First-principles data

According to r2SCAN+rVV10, Cs6SI2Cl2 (space group C2/m, No. 12) has a quadrupole coupling size (I) of 14.3 MHz, a highest NQR line (I) of 4.15 MHz, a field gradient Vzz (Cl) of 0.197 ×10²¹ V/m², a field gradient's asymmetry (Cl) of 0.47, a quadrupole coupling size (Cl) of 0.389 MHz and a highest NQR line (Cl) of 0.202 MHz.